- ordered Ga0.625Al0.375Te0.375Se0.625 (P3m1, #156): r2SCAN+D3(BJ) CBM effective mass 0.51 m_0
- Ba3NpS6 (R-3c, #167): HSE06 theoretical minimum direct band gap 1.56 eV
- TaGaAl2 (I4/mmm, #139): r2SCAN Drude plasma energy ħΩ_p 2.22 eV, vF,rms 4.62 ×10⁵ m/s, resistivity–mean free path product (ρλ) 57.6 ×10⁻¹⁶ Ω m², smallest principal plasma frequency 1.93 eV, ħω_p (max) 2.36 eV, figure of merit ρλ along the optimal transport axis 55.6 ×10⁻¹⁶ Ω m²
- ordered CuGaSe1.5S0.5 (C2, #5): r2SCAN average vibrational frequency of the copper atoms 119 cm^-1, average vibrational frequency of the gallium atoms 175 cm^-1, average vibrational frequency of the selenium atoms 165 cm^-1, average vibrational frequency of the sulfur atoms 277 cm^-1
- Sr(SCN)2 (C2/c, #15), sulfur-on-nitrogen antisite defect: r2SCAN with HSE06 band edges charge-state transition level (2-/3-) referenced to the VBM 4.90 eV, charge-state transition level (2-/3-) under the CBM 0.11 eV
- Sc3Ru2Si4 (C2/m, #12): r2SCAN stiffness matrix element C46 0.7 GPa
- Sr2Zn3InAl4 (P-4m2, #115): r2SCAN Fermi-level DOS projected onto Sr 4d orbitals (per eV per Sr atom) 0.38, Fermi-level DOS projected onto Zn 3d orbitals (per eV per Zn atom) 0.012, Fermi-level DOS projected onto In 5s orbitals (per eV per In atom) 0.032, Fermi-level DOS projected onto In 5p orbitals (per eV per In atom) 0.20, Fermi-level DOS projected onto Al 3p orbitals (per eV per Al atom) 0.40
- ordered AgSn0.5Ge0.5S2 (Pmn21, #31): r2SCAN dE_g/dT due to thermal expansion at 300 K -0.06 meV/K, zero-point lattice expansion (ZPLE) contribution to the band gap ZPR -2 meV, lattice-expansion term of the band-gap renormalisation at 300 K -20 meV